## orthorhombic La₂CuPd₅S₈ (space group Pmmm, no. 47)
DFT (PBEsol) results
bulk modulus B_0: 110 GPa

## Al2PSb (space group P3m1), at 4 GPa
PBE0 results
calculated lowest direct band-gap energy E_dir: 1.684 eV

## triclinic K₂MnSi₃O₈ (space group P1, no. 1)
r2SCAN+U results
asymptotic Curie temperature: -1.1 K

## orthorhombic HfZrAs₂S₂(100) surface (space group Imm2, no. 44), thickness t = 5.3 Å
HISS results
remark: doubtful
DOS within ~0.2 eV of E_F: 0.293 states/eV per atom

## spinel dicobalt silicate
hybrid DFT (HSE06) results
calculated electronic band gap: 3.6 eV

## Tl3PbCl5 (space group P41)
DFT (r2SCAN) results
non-SOC r2SCAN band gap: 3.50 eV

## Hf2CoAl3 (space group P63/mmc)
DFT (r2SCAN) results
Hf 5d partial density of states at the Fermi level per eV per Hf atom: 1.03
Co 3d partial density of states at the Fermi level per eV per Co atom: 0.38
Al 3p partial density of states at the Fermi level per eV per Al atom: 0.11

## cubic MgTiIrGa (space group F4̄3m, no. 216)
DFT (r2SCAN) results
mean phonon frequency ⟨ω⟩ for Mg atoms: 299 1/cm
mean phonon frequency ⟨ω⟩ for Ti atoms: 237 1/cm
mean phonon frequency ⟨ω⟩ for Ir atoms: 91 1/cm
mean phonon frequency ⟨ω⟩ for Ga atoms: 141 1/cm

## orthorhombic Rb₂AgNbSe₄ (space group Fddd, no. 70)
r2SCAN+rVV10 shifted to the HSE06 gap results
long-wavelength refractive index: 2.30
ion-clamped dielectric constant: 5.28
n(589 nm): 2.51
birefringence Δn at long wavelengths: 0.113
optical birefringence at 589 nm: 0.148
E_onset (direct absorption, α = 1/μm): 2.73 eV

## AuZnGe (space group F-43m)
DFT (r2SCAN) results
atomic volume: 19 A^3/atom

## trigonal K₃Cu₂Cl₉ (space group P3̄m1, no. 164)
DFT (r2SCAN) results
electron eff. mass (ab plane): 0.69 m_0
effective electron mass in the c direction: 0.98 m_0

## orthorhombic AgHf₂TeO₈ (space group Cmmm, no. 65), 300 K
DFT (r2SCAN) results
cutoff frequency for 50% of the phonon heat transport in 100 nm grains: 99 1/cm
cutoff frequency for 90% of the phonon heat transport in 100 nm grains: 263 1/cm

## triclinic Dy(IO₃)₃·2H₂O (space group P1̄, no. 2)
r2SCAN+rVV10 results
remark: 4f levels left out
distance to the convex hull: 0.0 meV/atom
D_calc: 5.16 g/cm3
formation energy with SOC: -1.110 eV atom⁻¹

## Sc2Co3Ni5 (space group R-3m)
DFT (r2SCAN) results
remark: the magnetic order is undecided
net magnetic moment μ: 0.0 μB/atom

## orthorhombic CsUNpO₆ (space group Imma, no. 74)
r2SCAN+U results
nearest-neighbour U–O distance: 2.06 Å
nearest-neighbour Np–O distance: 2.09 Å
nearest-neighbour Cs–O distance: 3.39 Å

## orthorhombic Mn₆As₂Te₃ (space group Cmme, no. 67)
r2SCAN+rVV10 results
net magnetic moment μ: 0.0 μB/atom

## hexagonal NdCdGa (space group P6̄2m, no. 189)
hybrid DFT (HSE06) results
undoped Seebeck coefficient at room temperature: -13 μV K⁻¹
undoped Seebeck coefficient at 600 K: -23 μV K⁻¹
undoped Seebeck coefficient at 900 K: -25 μV K⁻¹

## monoclinic Zr₈CO₃ (space group C2/m, no. 12)
DFT (r2SCAN) results
elastic tensor component C11: 300 GPa
elastic tensor component C12: 95.9 GPa
elastic tensor component C13: 97.9 GPa
elastic tensor component C22: 305 GPa
elastic tensor component C23: 73.4 GPa
elastic tensor component C33: 311 GPa

## rhombohedral NaLuTe₂ (space group R3̄m, no. 166)
r2SCAN+rVV10 shifted to the HSE06 gap results
calculated optical absorption onset relative to E_g: 1.34 eV
E_onset (direct absorption, α = 10/μm): 3.30 eV
direct optical absorption coefficient α at λ = 589 nm: 0.00 per μm
maximum theoretical PV efficiency for a 0.5-micrometer-thick absorber (direct absorption only): 1.4 %

## monoclinic SiSe₂ (silicon(IV) selenide) (space group P2₁/c, no. 14), Br substitutional on Se, on the 4e position, fractional coordinates 0.49, 0.19, 0.73
DD-RSH-CAM results
E(+/0) - E_VBM: 2.41 eV
E_CBM - E(+/0): 1.45 eV
E(0/-) - E_VBM: 2.65 eV
E_CBM - E(0/-): 1.22 eV

## orthorhombic ordered Ta₀.₇₅Nb₀.₂₅ (space group Cmcm, no. 63), strained +1.12% in shear between [001] and [100]
DFT (r2SCAN) results
average nearest-neighbor distance: 2.838 Å
d_min(Ta–first shell): 2.834 Å
distance from tantalum to the furthest atom in its first coordination sphere: 2.890 Å

## rhombohedral BiSn₃Te₄ (space group R3̄m, no. 166)
r2SCAN+rVV10 results
net magnetic moment μ: 0.0 μB/atom

## calcite-type chromium orthoborate, Vac_{Cr} migration, ion charge: 3, path: the easiest
r2SCAN+U on a learned potential's paths results
migration barrier E_m: 3.67 eV

## La2YFeBi (space group P4/mmm)
r2SCAN+rVV10 results
shear elastic modulus: 38.2 GPa
Young's modulus (Y): 94.0 GPa
Poisson ratio: 0.23
D_calc: 7.58 g/cm3
bulk modulus −V(∂P/∂V): 58.3 GPa
universal elastic anisotropy index: 0.11

## anti-CdI2-type dititanium monoxide(011̄1) surface, Ti termination above O
DFT (r2SCAN) results
surface formation energy: 1.8 J m-2

## Ca2InRuO6 (space group C2/m)
DFT (r2SCAN) results
net magnetic moment μ: 0.0 μB/atom

## tetragonal Si₇Se₂ (space group I4̄m2, no. 119)
r2SCAN+rVV10 results
formation enthalpy: -0.1 eV atom⁻¹

## ScZrV2Sb2 (space group I4mm)
DFT (r2SCAN) results
plasma energy ħω_p: 2.57 eV
square root of the mean-square Fermi velocity: 3.48 ×10⁵ m/s
product of resistivity and mean free path: 27.1 ×10⁻¹⁶ Ω m²
minimum unscreened plasma frequency: 1.58 eV
max. plasma freq.: 2.95 eV
ρλ product along the best axis: 21.5 ×10⁻¹⁶ Ω m²

## Sr2GeO4 (space group P21/c), (10-1) surface
DFT (r2SCAN) results
CO adsorption energy at a metal or metalloid cation site: -0.27 eV

## hexagonal VPd₃ (space group P6₃/mmc, no. 194), biaxially strained by +0.75% in the (0001) plane
PBEsol+DMFT results
largest local d moment surviving at long times in the paramagnet: 1.371 μB
maximum short-time (τ = 0) d-shell moment: 2.300 μB
quasiparticle mass enhancement 1/Z: 2.187

## monoclinic ZnBe₂S₃ (space group Cc, no. 9)
LC-ωPBE results
onset energy of strong light absorption (abs. coeff. 10/μm): 10.22 eV
reflectivity at 589 nm: 9.866 %
n(589 nm): 1.916
k at 589 nm: 0.000
n(193 nm): 2.102
k at 193 nm: 0.000

## HoCuP2 (space group P4/nmm)
DFT (r2SCAN) results
V_zz(Cu): 1.00 ×10²¹ V/m²
Cu quadrupolar asymmetry parameter η_Q: 0.00
abs(C_Q) for Cu: 5.31 MHz
Cu NQR frequency ν_NQR (highest line): 2.65 MHz